Q: What does PBE+U give for Ag3VF8 in Cmcm?
A: The cell volume is 767.0 Å³, the number of formula units Z is 4 and the volume per atom is 15.98 Å³.

Q: What does r²SCAN give for W2MoV3Si3 in I4mm?
A: The cell volume (18 atoms) is 249.8 Å³.

Q: What does PET-OMat-S (machine-learned potential) give for NiCu in Pm-3m?
A: The cell volume (Z = 1) is 22.48 Å³ and the volume per atom is 11.24 Å³.

Q: What does GGA-PBEsol give for Co3NiCu10 in C2?
A: The cell volume is 309.3 Å³ and the number of formula units Z is 2.

Task: estimate the r²SCAN result for Y2ScHf3Ir6 in Immm.
Answer: cell volume (24 atoms) 432.5 Å³ and volume per atom 18.02 Å³

Task: estimate the GFN1-xTB (tight binding) result for AlGa3O6 in Cm.
Answer: cell volume 222.2 Å³, number of formula units Z 2 and volume per atom 11.11 Å³

Q: What does GGA-PBEsol give for ZnCd3Ta2N6 in C2/m?
A: The cell volume is 290.6 Å³, the number of atoms in the cell is 24 and the volume per atom is 12.11 Å³.

Q: What does r²SCAN give for CaOsO4 in I4_1/a?
A: The cell volume (24 atoms) is 310.1 Å³.

Task: estimate the r²SCAN result for MnHf2TaN5 in Cmcm.
Answer: cell volume (Z = 4) 404.3 Å³

Task: estimate the rVV10 result for LiAg3 in Pm-3m.
Answer: cell volume (4 atoms) 69.41 Å³

Task: estimate the r²SCAN result for Li2TaGa in F-43m.
Answer: cell volume 241.3 Å³, number of atoms in the cell 16 and volume per atom 15.08 Å³

Q: What does GGA-PBEsol give for HfZr3N4 in Cmmm?
A: The cell volume is 187.0 Å³ and the number of atoms in the cell is 16.